Calculated properties

SevenNet-l3i5 (machine-learned potential) gives IrRu₂NiGe₂ (P4̄m2) a unit-cell volume of 84.75 Å³, a number of formula units Z of 1 and a volume per atom of 14.12 Å³.
DFT (r2SCAN) predicts that HfAu2 (I4/mmm) has a unit-cell volume (6 atoms) of 110.1 Å³.
PET-OMAD-S (machine-learned potential) gives ZnHgSTe (R3m) a unit-cell volume (hexagonal axes) of 318.2 Å³, a number of formula units Z of 3 and a volume per atom of 26.51 Å³.
r2SCAN+U gives Rb₃Cd₂NiF₉ (P3̄m1) a unit-cell volume (15 atoms) of 237.3 Å³.
DFT (r2SCAN) gives Sc2Pt3Ga5 (Cmc21) a unit-cell volume (Z = 4) of 673.6 Å³ and a volume per atom of 16.84 Å³.
SevenNet-0 (machine-learned potential) gives Ce₂RhCuGe₄ (Amm2) a unit-cell volume (16 atoms) of 315.1 Å³.
DFT (r2SCAN) gives AgCr₂BiBr₈ (I422) (remark: not the ground state) a unit-cell volume (24 atoms) of 672.7 Å³.
PET-OMAD-S (machine-learned potential) predicts that Ag2ZnTiS2Te2 (Fmm2) has a unit-cell volume of 799.0 Å³ and a number of atoms in the cell of 32.
DFT (r2SCAN) gives Bi₂InS₄I (C2/m) a unit-cell volume of 443.2 Å³, a number of formula units Z of 2 and a volume per atom of 27.70 Å³.
DFT (PBE) gives fluorite-type NiSi₂ a unit-cell volume of 161.4 Å³ and a number of atoms in the cell of 12.
DFT (r2SCAN) predicts that Na₄Y₂ScInSe₈ (C2/m) has a unit-cell volume (32 atoms) of 786.1 Å³.
DFT (r2SCAN) gives Ca₂PdZn₄Ga₃ (P4̄m2) a unit-cell volume (Z = 1) of 187.6 Å³ and a volume per atom of 18.76 Å³.
rVV10 predicts that NdB6 (Pm-3m) has a unit-cell volume (7 atoms) of 70.98 Å³.
LAK predicts that Zr₄CSb₂P (P3̄m1) has a unit-cell volume (Z = 1) of 161.6 Å³.
PET-OMat-S (machine-learned potential) gives Cr3Si-type Nb₃Sb a unit-cell volume (Z = 2) of 150.5 Å³.
PET-MAD-S 1.6 (machine-learned potential) predicts that CdSnHg₂Te₄ (Pmmm) has a unit-cell volume of 234.0 Å³ and a number of atoms in the cell of 8.